DFT results

crystal & functional & remark & Allen-Feldman thermal conductivity (100 K) [W/(m K)] & Allen-Feldman thermal conductivity (150 K) [W/(m K)] & Allen-Feldman thermal conductivity (200 K) [W/(m K)] & Allen-Feldman thermal conductivity (250 K) [W/(m K)] & Allen-Feldman thermal conductivity (400 K) [W/(m K)] & Allen-Feldman thermal conductivity (500 K) [W/(m K)] \\
\hline
amorphous Al54Hf41Ta5 oxide & r2SCAN+rVV10 & a learned potential made the glass; this method failed its lab check; its conductivities tend to be low & 0.378 & 0.562 & 0.710 & 0.823 & 1.02 & 1.08 \\